First-principles data

crystal  space group  system  functional  remark  result
tetragonal Ba$_{2}$SrRuO$_{6}$  I4/m  -  optB86b-vdW  not the ground state  density of states within about 0.2 eV of the Fermi energy 0.549 states/eV per atom; degree of spin polarisation around E$_{F}$ 89.64 %; largest single-site spin moment (m$_{max}$) 1.235 Bohr magnetons
monoclinic ZrSnSe$_{4}$  P2/m  -  r2SCAN+D3(BJ)  -  density of states within about 0.2 eV of the Fermi energy 0.165 states/eV per atom
Hf4ZnAlN2  P-6m2  -  HSE06 hybrid DFT  -  density of states within about 0.2 eV of the Fermi energy 0.232 states/eV per atom
hexagonal Ba$_{3}$RuN$_{3}$(0001) slab  P6$_{3}$/m  d$_{slab}$ = 5.5 Å  HISS  -  density of states within about 0.2 eV of the Fermi energy 1.105 states/eV per atom